DFT results

Task: estimate the r2SCAN meta-GGA result for the 151Eu Mössbauer parameters of hexagonal Eu2IrGa3 [P63/mmc, #194].
Answer: δ(Eu) relative to EuF3 -6.4 mm/s, Eu Mössbauer quadrupole coupling constant e²qQ 14.48 mm/s, Vzz at the Eu nucleus 11.5 ×10²¹ V/m² and asymmetry parameter of the electric field gradient at Eu 0.05

Task: estimate the r2SCAN meta-GGA result for the 151Eu Mössbauer parameters of monoclinic EuThGe2O7 [C2, #5].
Answer: δ(Eu) relative to EuF3 -13.1 mm/s, Eu Mössbauer quadrupole coupling constant e²qQ 24.52 mm/s, Vzz at the Eu nucleus 19.5 ×10²¹ V/m² and asymmetry parameter of the electric field gradient at Eu 0.65

Task: estimate the r2SCAN meta-GGA result for the 151Eu Mössbauer parameters of monoclinic EuSnF7 [P21, #4].
Answer: δ(Eu) relative to EuF3 1.8 mm/s

Task: estimate the r2SCAN+rVV10 result for the 151Eu Mössbauer parameters of monoclinic Cs3EuP2S8 [P21, #4].
Answer: δ(Eu) relative to EuF3 -4.9 mm/s